r2SCAN+U gives BiCr2TiO8 in Cmmm a conventional cell volume (24 atoms) of 261.1 Å³.

DFT (r2SCAN) predicts that InGaPSb in P4mm has a conventional cell volume of 98.25 Å³ and a number of formula units Z of 1.

r2SCAN+rVV10 predicts that Tl$_{2}$EuCl$_{8}$ in P2/c has a conventional cell volume of 594.0 Å³, a number of atoms in the cell of 22 and a volume per atom of 27.00 Å³.

r2SCAN+rVV10 predicts that NaInGeTe$_{4}$ in I-4 has a conventional cell volume (14 atoms) of 487.6 Å³.

r2SCAN+U gives Li$_{2}$TlCrF$_{8}$ in Cmmm a conventional cell volume of 280.8 Å³, a number of atoms in the cell of 24 and a volume per atom of 11.70 Å³.

DFT (PBE) predicts that Pb$_{4}$SeS$_{3}$ in Pm-3m has a conventional cell volume of 223.5 Å³ and a number of formula units Z of 1.

r2SCAN+U+rVV10 gives Ba$_{16}$PbMn$_{7}$I$_{48}$ in P-1 a conventional cell volume (72 atoms) of 2900 Å³.

DFT (PBE) predicts that RuCo$_{3}$Si$_{8}$ in C2/m has a conventional cell volume (24 atoms) of 323.6 Å³.

DFT (PBE) predicts that TiSi$_{2}$N$_{4}$ in I-42d has a conventional cell volume of 301.6 Å³ and a number of atoms in the cell of 28.

r2SCAN+D3(BJ)-ATM gives Cd$_{3}$Zn$_{2}$Te$_{5}$ in Imm2 a conventional cell volume of 638.9 Å³ and a number of atoms in the cell of 20.

LAK gives α-Ta2C in P-3m1 a conventional cell volume of 42.45 Å³ and a number of atoms in the cell of 3.

SevenNet-0 (machine-learned potential) predicts that LaBr3 in P63/mmc has a conventional cell volume of 235.1 Å³ and a number of atoms in the cell of 8.

DFT (r2SCAN) predicts that NaB$_{3}$CN$_{2}$ in Cmcm has a conventional cell volume of 313.0 Å³, a number of formula units Z of 4 and a volume per atom of 11.18 Å³.

DFT (r2SCAN) gives SrGeIrO$_{6}$ in P312 a conventional cell volume of 120.9 Å³ and a number of formula units Z of 1.

SevenNet-0 (machine-learned potential) predicts that LaScY$_{2}$O$_{6}$ in R3 has a conventional cell volume (hexagonal axes) of 445.8 Å³, a number of atoms in the cell of 30 and a volume per atom of 14.86 Å³.

DFT (r2SCAN) gives MnNiSi in F-43m a conventional cell volume (12 atoms) of 162.0 Å³.

DFT (PBE) predicts that Ni$_{2}$SSe in P-6m2 has a conventional cell volume of 57.83 Å³ and a number of formula units Z of 1.

DFT (r2SCAN) gives Sc3Co2ZnIn3 in P-6 a conventional cell volume of 164.3 Å³ and a number of formula units Z of 1.

WC gives CuV$_{2}$Se$_{4}$ in Fd-3m a conventional cell volume of 1119 Å³ and a number of formula units Z of 8.

DFT (PBEsol) predicts that CsLaCdTe3 in Cmcm has a conventional cell volume (24 atoms) of 926.8 Å³.

r2SCAN+rVV10 gives CsNaCoI$_{4}$ in I-4 a conventional cell volume (Z = 2) of 599.6 Å³.

DFT (LDA) gives Li$_{2}$SiSe$_{3}$ in Imm2 a conventional cell volume of 258.9 Å³ and a number of formula units Z of 2.

DFT (r2SCAN) predicts that PbSi5Ge6 in P3m1 has a conventional cell volume of 273.4 Å³, a number of formula units Z of 1 and a volume per atom of 22.78 Å³.

DFT (r2SCAN) predicts that MoWRu$_{2}$Ni$_{4}$Si$_{10}$ in C2 has a conventional cell volume of 510.0 Å³ and a number of atoms in the cell of 36.